Simulation summary

Formula  Symmetry  Functional  Result
CaAgCuCl4  P4/mmm  r2SCAN  unit cell volume 328.2 Å³; number of formula units Z 2; volume per atom 23.44 Å³
LaNbSi3  I4mm  r2SCAN  unit cell volume 198.0 Å³; number of atoms in the cell 10
SrInI3  Cmcm  r2SCAN+rVV10  conventional cell volume (20 atoms) 841.2 Å³
Cd2HgO3  R-3m  r2SCAN+rVV10  volume of the unit cell (hexagonal axes, 18 atoms) 267.7 Å³
RaTaNbSe4  Pbcm  HSE06  volume of the conventional unit cell (Z = 4) 716.2 Å³; volume per atom 25.58 Å³
TaGa3  I4/mmm  r2SCAN  cell volume (8 atoms) 124.5 Å³
TiRh5  Cmmm  r2SCAN  cell volume V (12 atoms) 166.7 Å³; volume per atom 13.90 Å³
zinc tin trioxide  R32  PBEsol  volume of the conventional unit cell (hexagonal axes, Z = 6) 343.1 Å³